Computed values

r2SCAN+rVV10 gives V2Mn3Al in P4/mmm (remark: doubtful) a net magnetic moment μ of 0.72 μB per atom.

DFT-r2SCAN predicts that Y₅Pd₂Sb in I4/mcm has a per-atom electron population of the occupied Sb(5p) states of 3.9 and an occupied Sb 5p band center relative to the Fermi level of -3.20 eV.

Boltzmann equation in r2SCAN gives α-MgAgSb a r2SCAN average phonon linewidth-to-frequency ratio at room temperature of 8.0 %.

PET-OMat-S (machine-learned potential) gives Y₂Ni₂CSi₂ in C2/m (1.5 GPa) a lowest q = 0 optical phonon frequency ν_opt (minus sign if imaginary) of 125.0 1/cm.